CsCl-type potassium hydride (Pm$\bar{3}$m, cubic), -1.2% equibiaxial strain in (001) by PET-OMat-S+D3(BJ) (machine-learned potential) => softest optical mode frequency at q = 0 (negative if unstable) 473.1 cm-1
Sn$_{3}$Sr$_{2}$O$_{8}$ (P6$_{3}$mc, hexagonal) by r2SCAN meta-GGA => EFG V$_{zz}$ (Sn) 14.6 ×10²¹ V/m², EFG asymmetry parameter η at the Sn site 0.17
beta-calcium tetraborate, lithium substitutional on calcium by DD-RSH-CAM (remark: further charges may be stable) => acceptor ionization energy (0/-1) 2.36 eV, (0/-1) acceptor level below the conduction band 8.68 eV
Ag$_{3}$ScAs$_{2}$O$_{8}$ (C2/m, monoclinic), electron transport by HSE06+SOC => highest power factor normalised by the relaxation time at room temperature 2.6 ×10¹⁰ W/(m K² s), highest power factor normalised by the relaxation time at 600 K 7.2 ×10¹⁰ W/(m K² s), highest power factor normalised by the relaxation time at 900 K 13 ×10¹⁰ W/(m K² s)
BiHo$_{3}$Na$_{4}$O$_{8}$ (R$\bar{3}$m, rhombohedral) by r2SCAN meta-GGA => formation energy relative to the convex hull 29 meV/atom, crystal density 6.89 g/cm3, formation enthalpy with spin-orbit coupling -2.637 eV atom⁻¹
Th$_{4}$Sb$_{3}$N$_{4}$ (Amm2, orthorhombic) by r2SCAN meta-GGA => average Bader volume per Th atom 21.1 Å^3, average Bader volume per Sb atom 36.7 Å^3, average Bader volume per N atom 15.0 Å^3
InRhAu$_{2}$ (I$\bar{4}$m2, tetragonal) by HSE06 hybrid DFT => calculated energy gap 0.00 eV
CdAg$_{2}$SiTeSe$_{3}$ (Cm, monoclinic), selenium on the tellurium site, at the allowed chemical potentials that minimize its formation energy by r2SCAN+rVV10 with HSE06 band edges (remark: Its formation energy is below zero at every Fermi level, so either the crystal takes up this defect in bulk, or a competing phase that would limit it isn't listed) => E$_{f}$(q = 0, E$_{F}$ = E$_{VBM}$) -0.19 eV
Zr$_{5}$Ge$_{3}$ (P6$_{3}$/mcm, hexagonal), (10$\bar{1}$1) surface, a half layer of Zr termination above Ge by r2SCAN meta-GGA => E$_{vac}$ − E$_{F}$ 3.43 eV
anti-ThCr2Si2-type BiDy$_{2}$O$_{2}$ by r2SCAN meta-GGA => elastic stiffness C11 150 GPa, elastic stiffness C12 73.8 GPa, elastic stiffness C13 37.3 GPa, elastic stiffness C33 122 GPa, elastic stiffness C44 23.9 GPa, elastic stiffness C66 63.4 GPa
CsHP$_{2}$O$_{6}$ (P$\bar{1}$, triclinic) by r2SCAN shifted to the HSE06 gap => n$_{∞}$ 1.52, electronic dielectric constant 2.33, 589 nm refractive index 1.53, optical birefringence (λ → ∞) 0.058, Δn(589 nm) 0.059, reciprocal dispersive power 80
BaP$_{3}$ (C2/m, monoclinic) by r2SCAN meta-GGA => electron density-of-states effective mass 0.63 m0, N$_{c}$ at room temperature 1.3e+19 cm⁻³, gap to the next-higher conduction band 0.69 eV, valence-band hole effective mass 0.99 m0, valence-band density-of-states effective mass 1.9 m0, hole effective density of states (Nv) at room temperature 6.5e+19 cm⁻³
Zn$_{3}$V$_{3}$C (Fd$\bar{3}$m, cubic) by r2SCAN meta-GGA => shortest V–C bond length 2.04 Å, shortest Zn–Zn bond length 2.41 Å
amorphous HfO$_{2}$–Tc$_{3}$Co interface by r2SCAN meta-GGA (remark: a learned potential made the glass; this method failed a lab check: effective work function on HfO₂) => Φ$_{m}$,eff 4.153 eV
Sr2TiIrO6 (Fm-3m) by r2SCAN meta-GGA => Sr 4d partial density of states at the Fermi level per eV per Sr atom 0.035, Ti 3d partial density of states at the Fermi level per eV per Ti atom 0.046, Ir 5d partial density of states at the Fermi level per eV per Ir atom 1.49, O 2p partial density of states at the Fermi level per eV per O atom 0.18
MnAgSe$_{2}$ (P$\bar{3}$m1, trigonal) by r2SCAN meta-GGA => magnetic moment at the Ag site -0.04 μB, magnetic moment at the Mn site 4.07 μB, magnetic moment at the Se site -0.11 μB